1. Au<sub>2</sub>Ag<sub>3</sub> in #166: DFT-r2SCAN (remark: without LO-TO splitting) highest zone-center phonon 155 cm⁻¹
2. Y3Cu4Si4 in C2/m, Li substituting for Cu, 1 in 12: DFT-HSE06 density of states within about 0.4 eV of the Fermi level 0.179 states/eV per atom
3. ZrCuGeAs in P4/nmm, holes: r2SCAN + SOC (remark: The undoped crystal's own electrons and holes change the coefficient by 10 μV/K or more up to 10²¹ per cm³ at 300 K, up to 10²¹ at 600 K and up to 10²¹ at 900 K, and the second set's often at heavier doping and lower temperature too. Those values, of which some even have their sign reversed, hang on the overlap, and on giving electrons and holes the same relaxation time. r2SCAN can close a real gap) Seebeck coefficient at 900 K (doping 1e+18 per cm³) -17 μV/K, Seebeck coefficient at 900 K (doping 1e+19 per cm³) -16 μV/K, Seebeck coefficient at 900 K (doping 1e+20 per cm³) -15 μV/K
4. Pa-3 PtAs2(110) on Pm-3m Ca3PN(110): r2SCAN+rVV10 work of separation 1.29 J/m², shortest distance across 1.80 Å, interface dipole 2.82 eV
5. Y<sub>2</sub>FeO<sub>5</sub> in #62: r2SCAN+U rms displacement at 298 K (O, a) 0.088 Å, rms displacement at 298 K (O, b) 0.075 Å, rms displacement at 298 K (O, c) 0.086 Å
6. Co<sub>3</sub>IrTe<sub>8</sub> in #12: r2SCAN+rVV10 elastic constant (C44) 38.5 GPa, elastic constant (C55) 18.6 GPa, elastic constant (C66) 19.4 GPa, elastic constant (C15) 0.3 GPa, elastic constant (C25) 8.8 GPa, elastic constant (C35) -8.3 GPa
7. breathing pyrochlore CuInCr<sub>4</sub>S<sub>8</sub>: r2SCAN and PBEsol+U elastic constant (C11) 135 GPa, elastic constant (C12) 70.7 GPa, elastic constant (C44) 48.2 GPa
8. YV2Co2 in I4/mmm: DFT-PBEsol formation energy -0.2 eV per atom
9. BaCaTi<sub>2</sub>O<sub>6</sub> in #38, (010) in-plane biaxial strain of +3%: DFT-r2SCAN lattice constant a 8.053 Å, lattice constant b 5.503 Å, lattice constant c 5.785 Å, density 4.781 g/cm³, mean distance to the nearest neighbour 2.030 Å, shortest distance from Ca to its first shell of neighbours 2.400 Å
10. perovskite potassium magnesium trifluoride in #221, hydrogen interstitial defect, in the growth regime where the defect forms most readily: r2SCAN with HSE06 band edges formation energy with Fermi level at valence band top (charge +1) -2.44 eV, formation energy with Fermi level at valence band top (charge 0) 4.01 eV, formation energy with Fermi level at valence band top (charge -1) 10.61 eV
11. Ta<sub>2</sub>TiMo<sub>5</sub> in #139: PET-MAD-S 1.6 (machine-learned potential) volume 16 Å³ per atom
12. IrSe<sub>2</sub>F in #12, at a temperature of 600 K: DFT-r2SCAN lattice thermal conductivity within one 100 nm grain (a) 6.3 W/(m K), lattice thermal conductivity within one 100 nm grain (b) 3.1 W/(m K), lattice thermal conductivity within one 100 nm grain (c) 5.1 W/(m K)
13. Cs<sub>3</sub>CoCl<sub>5</sub>(101) surface in #140, terminated by a half layer of Cl over Cl and Cs, from the bulk band edges: DFT-HSE06 surface ionization energy 7.3 eV
14. Li<sub>8</sub>Ti<sub>3</sub>TaN<sub>8</sub>(0001) surface in #164: DFT-r2SCAN work function 2.7 eV
15. La2PtCu in Pmc21: DFT-r2SCAN reflectance (450 nm) 40 %, reflectance (550 nm) 52 %, reflectance (633 nm) 53 %, reflectance (650 nm) 54 %
16. Au2AgIn in C2/m: SevenNet-0 (machine-learned potential) lowest optical phonon at the zone centre (negative if imaginary) 54.00 cm⁻¹
17. La<sub>2</sub>YAu<sub>3</sub> in #65: DFT-r2SCAN density 10.4 g/cm³
18. FeRhIr<sub>2</sub> in #123: DFT-r2SCAN reflectance (450 nm) 72 %, reflectance (550 nm) 73 %, reflectance (633 nm) 74 %, reflectance (650 nm) 74 %
19. Ta<sub>2</sub>Pt<sub>3</sub> in #156, under 12 GPa pressure: DFT (LDA) density of states within about 0.2 eV of the Fermi level 0.782 states/eV per atom
20. KV<sub>2</sub>SbO<sub>8</sub> in #62: DFT-r2SCAN electrons per atom (filled shells, K 3p) 6.0, band centre from the valence band top (filled shells, K 3p) -10.79 eV, electrons per atom (filled shells, V 3d) 2.9, band centre from the valence band top (filled shells, V 3d) -2.83 eV, electrons per atom (filled shells, Sb 5s) 0.6, band centre from the valence band top (filled shells, Sb 5s) -7.86 eV
21. TlAgB<sub>2</sub>Br<sub>8</sub> in #148: r2SCAN+rVV10 shifted to the HSE06 gap refractive index at long wavelengths 2.01, electronic permittivity 4.03, refractive index at 589 nm 2.06, birefringence at long wavelengths 0.007, birefringence at 589 nm 0.008, Abbe number 28
22. ZnGeTeO6 in P-31c: DFT-r2SCAN nearest neighbours (Ge–O) 1.90 Å, nearest neighbours (Te–O) 1.93 Å, nearest neighbours (Zn–O) 2.16 Å
23. herderite (CaBe(PO<sub>4</sub>)F): DFT-r2SCAN bulk modulus 96 GPa
24. CuTeSeCl in #14: r2SCAN+rVV10 rms displacement along one axis at 298 K (Cu) 0.147 Å, rms displacement along one axis at 298 K (Te) 0.126 Å, rms displacement along one axis at 298 K (Se) 0.129 Å, rms displacement along one axis at 298 K (Cl) 0.140 Å